Calculations on tetragonal Ce2O2Te (space group I4/mmm) with r2SCAN yield an electron effective mass of 1.20 m_e.

With r2SCAN, we obtain for orthorhombic Na3AsOS3 (space group Cmc21) an electron effective mass of 0.56 m_e.

With r²SCAN+rVV10, we obtain for tetragonal BaPbF4 (space group P4/mmm) an electron effective mass of 0.52 m_e.

With PBEsol, we obtain for rhombohedral Mg2AlBiO6 (space group R3) an electron effective mass of 0.39 m_e.

Calculations on monoclinic Sr2PbS4 (space group P21/m) with PBEsol yield an electron effective mass of 0.34 m_e.

Calculations on trigonal RbK3Cd2H8 (space group P-3m1) with r2SCAN yield an electron effective mass of 1.20 m_e.

With mBEEF, we obtain for Ca2CdI6 (space group P-31m) (remark: doubtful) an electron effective mass of 0.72 m_e.

With r²SCAN+rVV10, we obtain for trigonal HgSnS (space group P3m1) an electron effective mass of 0.27 m_e.

Calculations on tetragonal Y2VAsO8 (space group I-4m2) with r2SCAN yield an electron effective mass of 2.16 m_e.

With r2SCAN, we obtain for tetragonal La4CmN5 (space group I4) an electron effective mass of 0.25 m_e.

With HSE06, we obtain for monoclinic PtGeS2Se (space group C2/m) an electron effective mass of 0.40 m_e.

Calculations on monoclinic RhGaBr6 (space group C2) with r²SCAN+D3(BJ) (remark: doubtful) yield an electron effective mass of 1.51 m_e.

With LDA, we obtain for tetragonal Na2Mg2AsBi (space group P4mm) an electron effective mass of 0.07 m_e.

With r²SCAN+D3(BJ)-ATM, we obtain for triclinic C18H18Br2N2O2 (space group P-1) (under an applied pressure of 1 GPa) (remark: doubtful) an electron effective mass of 2.69 m_e.

Calculations on rhombohedral AgInF6 (space group R-3) with r2SCAN yield an electron effective mass of 16.00 m_e.

With r2SCAN, we obtain for CdPH (space group Ama2) an electron effective mass of 0.20 m_e.